Calculated properties

At the r2SCAN meta-GGA level, Rh2MnIn [P4/mmm] shows a plasma frequency of 4.53 eV, a rms Fermi velocity of 6.80 ×10⁵ m/s, a resistivity times mean free path of 16.7 ×10⁻¹⁶ Ω m², a lowest plasma frequency of 3.98 eV, a highest plasma frequency of 4.78 eV and a resistivity times mean free path along best axis of 15.0 ×10⁻¹⁶ Ω m².